Computed values

Q: What does PET-OMat-S (machine-learned potential) give for AlBP2 (space group P-4m2, tetragonal) (remark: doubtful: the cell and its end members may not have kept one structure)?
A: The enthalpy of mixing ΔH_mix from the F-43m end members BP and AlP is 258.0 meV atom⁻¹.